First-principles data

Compound & Space group & Method & Mean linear thermal expansion at 300 K by a learned potential [10⁻⁶/K] & Thermal expansion along a at 300 K by a learned potential [10⁻⁶/K] & Thermal expansion along b at 300 K by a learned potential [10⁻⁶/K] & Thermal expansion along c at 300 K by a learned potential [10⁻⁶/K] \\
\hline
Rh₂Te₃ & R3̄ & PET-OMAD, quasi-harmonic to first order (on a structure that the potential relaxed and DFT didn't) & 10.4 & -4.1 & -4.1 & 39.3 \\